Computed values

Formula	Space group	Functional	Curie temperature excluding 4f moments [K]	Mean-field transition temperature TMF without 4f moments [K]	Paramagnetic Curie temperature θp with 4f moments omitted [K]	Magnon energy bandwidth [meV]
Fe2NdGe2	I4/mmm	DFT-r2SCAN	883	1420	1420	592